Calculated properties

## Ag<sub>2</sub>SiTe<sub>2</sub>S [Cmc2<sub>1</sub>]
r²SCAN results
enthalpy of formation: -0.18 eV/atom